Computed values

orthorhombic Lu₂SrO₄ (Cmcm), p-type transport / r2SCAN+SOC / peak thermoelectric power factor per relaxation time at 300 K: 9.5 ×10¹⁰ W/(m K² s) / peak thermoelectric power factor per relaxation time at 600 K: 19 ×10¹⁰ W/(m K² s) / peak thermoelectric power factor per relaxation time at 900 K: 25 ×10¹⁰ W/(m K² s)
cubic InNiCoMn (F4̄3m) / r²SCAN / 3d-projected electron count per Mn site in the occupied bands: 5.6 / EF-referenced center of mass of the occupied Mn 3d partial DOS: -2.50 eV / 3d-projected electron count per Co site in the occupied bands: 7.9 / EF-referenced center of mass of the occupied Co 3d partial DOS: -1.83 eV / 3d-projected electron count per Ni site in the occupied bands: 8.9 / EF-referenced center of mass of the occupied Ni 3d partial DOS: -1.92 eV